According to r2SCAN, SrSnO in C2/m has a net moment m per formula unit of 0.00 Bohr magnetons. According to r2SCAN, Cr$_2$MoAg$_{12}$ intermetallic in I4/m (remark: another spin order may be lower) has a magnetic moment of 11.85 μB per formula unit. According to PBEsol+SOC, CaCo$_2$B$_2$N in I4/mmm has a net magnetic moment of 0.40 μB/formula unit. At the r2SCAN level, TlYbZnCl$_7$ (thallium ytterbium zinc chloride) in P-1 (remark: the magnetic order is undecided) shows a magnetic moment of 0.00 μB/formula unit. According to r2SCAN, YAgSe2 in P-421m has a net moment m per formula unit of 0.00 Bohr magnetons. At the TM level, FeNi$_4$In$_5$ intermetallic in P4/mmm (remark: doubtful; another spin order may be lower) shows a total magnetic moment per formula unit of 2.21 μB. At the r2SCAN level, beryllium difluoride in I4$_1$32 shows a magnetic moment per formula unit of 0.00 μB. According to r2SCAN, TaMnRu2 in Fm-3m has a magnetic moment of 0.00 μB per formula unit. According to r2SCAN+rVV10, SrSn3Se4 in R3m has a total spin moment of 0.00 μB per formula unit. According to r2SCAN, BaZn$_3$Ge (barium zinc germanide) in I4mm has a net magnetic moment of 0.00 μB per formula unit. At the r2SCAN level, Ta$_2$Fe$_4$GaAl intermetallic in R-3m shows a net moment per formula unit of 0.00 μB. At the r2SCAN level, Li$_3$AgC$_4$ (lithium silver carbide) in R32 shows a M$_{tot}$ of 0.00 μB per formula unit. According to PBE, D03 V$_3$Al has a magnetic moment of 0.00 μB/formula unit. At the r2SCAN level, BaAl2 in P4/nmm shows a magnetic moment per formula unit of 0.00 μB. According to LDA, MnPdPt2 in P4mm (remark: another spin order may be lower) has a magnetic moment of 4.06 μB per formula unit. According to PBE, Th2Au in I4/mcm has a total spin moment per formula unit of 0.00 μB.